Calculations on trirutile cobalt antimonate with r2SCAN+U yield a θ_CW of -13 K. With r²SCAN, we obtain for 237Np Mössbauer spectroscopy of Ba2NpNbO6 (C2/m) a δ(Np) relative to NpAl2 of 18 mm/s. Calculations on ScNi2P2 (I4/mmm) with r²SCAN yield an interband contribution to ε_2 at 0.5 eV of 31, an interband contribution to ε_2 at 0.75 eV of 40, an interband contribution to ε_2 at 1 eV of 22, an interband contribution to ε_2 at 1.25 eV of 29, an interband contribution to ε_2 at 1.5 eV of 22 and an interband contribution to ε_2 at 2 eV of 17. Calculations on LiTlNpCl6 (P-31c) with r2SCAN+rVV10 yield an energy above the convex hull of 16 meV atom⁻¹, a cohesive energy of the solid of 3.84 eV atom⁻¹, a crystallographic density D_x of 4.14 g/cm³ and a formation energy with SOC of -1.950 eV atom⁻¹. With r2SCAN shifted to the HSE06 gap, we obtain for Ba3Bi2O8 (R-3m) a n_o(589 nm) of 2.08 and a real part of the refractive index for E ∥ c at 589 nm of 2.12. Calculations on La2Ce3N6 (C2/m) with r²SCAN yield a crystallographic density D_x of 6.38 g/cm³, an energy above the lowest-energy combination of other phases of 75 meV atom⁻¹ and a cohesive energy of the solid of 5.89 eV atom⁻¹. With r2SCAN+U, we obtain for double perovskite Sr2NiTeO6 (001) (C2/m) (outermost layer a half-occupied layer of Ni, subsurface O) an on-site magnetic moment μ of the outermost Ni atoms of 1.52 Bohr magnetons. With r2SCAN+U, we obtain for TiVO4 (Cmmm) a spacing between the uppermost valence band and the next one of like spin of 0.00 eV. With PET-OMAD-S (machine-learned potential), we obtain for a Hf-on-W substitution in tungsten digermanide (WGe2) (I4/mmm) (1 in 9) an energy of substitution of -0.97 eV. With r²SCAN, we obtain for CaCuZn11 (C2/m) a hyperbolic window width of 0.00 eV and an average interband ε₂ between 800 and 2500 nm of 53. Calculations on C14H15N3O3 (P-1) with r2SCAN+rVV10 yield a N 2p orbital occupancy per atom of 3.4 and an occupied N 2p band center relative to the valence band maximum of -4.98 eV. Calculations on Fm-3m Mg2Si(110) on Fm-3m NaI(110) with r2SCAN+rVV10 yield a work of separation W_sep of 0.668 J/m^2, a shortest interfacial contact distance of 2.96 Å and an interface dipole of 1.31 eV. Calculations on La4N2S (C2/m) with r²SCAN yield a real relative permittivity (n² − k²) at 633 nm of 0.14 and an imaginary part of the dielectric function at 633 nm of 5.5. Calculations on CoRhIrPt (P4mm) with r2SCAN+SOC yield an orbital contribution to the Co magnetic moment with spins oriented along the c axis of 0.088 Bohr magnetons. With r²SCAN, we obtain for TaMoC (P4/nmm) an interband contribution to ε_2 at 3 eV of 13 and an interband contribution to ε_2 at 5 eV of 16. Calculations on a Ga vacancy in Ga2AlN3 (Imm2) (in the growth that favours it most) with r2SCAN with HSE06 band edges yield a ΔE_f(q = -3) with the Fermi energy at the VBM of 13.87 eV.